Simulation summary

rutile titanium(IV) oxide in P42/mnm was studied in DFT-PBE, where its conventional cell volume equals 63.69 Å³ and its number of atoms in the cell equals 6. tetragonal Zn2CuTa in P4mm was studied in DFT-HSE06, where its unit cell volume (4 atoms) equals 58.55 Å³. trigonal W4Se7Te in P3m1 was studied in PBE+D3(BJ), where its unit cell volume equals 244.5 Å³, its number of formula units Z equals 1 and its volume per atom equals 20.38 Å³. L12 TaIr3 in Pm-3m was studied in DFT-r2SCAN, where its cell volume equals 59.54 Å³ and its number of atoms in the cell equals 4. ZrNi15Sb4 in P4/mmm was studied in DFT-r2SCAN, where its unit-cell volume equals 252.8 Å³ and its number of formula units Z equals 1. Within DFT (LDA), monoclinic CuCaP2O7 in P21/c is found to have a volume of the conventional unit cell of 492.8 Å³, a number of atoms in the cell of 44 and a volume per atom of 11.20 Å³. Within r2SCAN+rVV10, orthorhombic FeC4O4 in Ibam is found to have a unit cell volume (36 atoms) of 495.1 Å³. Within DFT (LDA), rhombohedral AlIn3As3N in R3m is found to have a unit cell volume (hexagonal axes) of 547.1 Å³, a number of atoms in the cell of 24 and a volume per atom of 22.80 Å³. monoclinic ZrGaAuO4 in C2/m was studied in DFT-r2SCAN, where its unit cell volume equals 1763 Å³, its number of formula units Z equals 20 and its volume per atom equals 12.59 Å³. SrFeN in Cmcm was studied in DFT-r2SCAN, where its unit-cell volume equals 241.8 Å³ and its number of atoms in the cell equals 12. Within PET-OMAD-S (machine-learned potential), MgZnO2 in P4/mmm is found to have a unit cell volume of 38.20 Å³ and a number of formula units Z of 1. orthorhombic ordered InAs0.5Sb0.5 in Pmc21 was studied in DFT-r2SCAN, where its volume of the conventional unit cell (8 atoms) equals 254.2 Å³.